First-principles data

With r2SCAN+rVV10, we obtain for monoclinic Sn2TeSe6 (space group C2/m) a formation energy of -0.29 eV/atom.
With r2SCAN+rVV10, we obtain for orthorhombic Pd-In-Bi compound PdInBi (space group Cmcm) a plasma frequency of 5.12 eV, a rms Fermi velocity of 7.80 ×10⁵ m/s, a resistivity times mean free path of 15.4 ×10⁻¹⁶ Ω m², a lowest plasma frequency of 4.22 eV, a highest plasma frequency of 5.89 eV and a resistivity times mean free path along best axis of 11.6 ×10⁻¹⁶ Ω m².
With r2SCAN with HSE06 band edges, we obtain for nitrogen incorporated on the oxygen sublattice (N_O) in orthorhombic gold sesquioxide (space group Fdd2) (16b site (0.02, 0.33, 0.13)) a transition level above valence band (0/-1) of 1.94 eV and a transition level below conduction band (0/-1) of 0.58 eV.
With PBEsol+DMFT, we obtain for half-Heusler PtTiGe a largest lasting moment of a d shell in the paramagnet of 0.036 μB and a largest instantaneous moment of a d shell of 1.574 μB.
With hybrid DFT (HSE06), we obtain for orthorhombic La-Zn-In compound La2ZnIn (space group Pmm2) a lowest optical phonon at the zone centre (negative if imaginary) of 24.05 cm⁻¹.
Calculations on tetragonal Sr4PBiO (space group I4mm) with hybrid DFT (HSE06) yield a computed smallest direct gap of 1.743 eV.
Calculations on hexagonal CsTaTe3 (cesium tantalum telluride) (space group P63mc) with HSEsol yield a computed band gap of 0.00 eV.
Calculations on Ba2LaThO6 (space group P21/c) with DFT (r2SCAN) yield a magnetic moment of 0.10 μB/atom.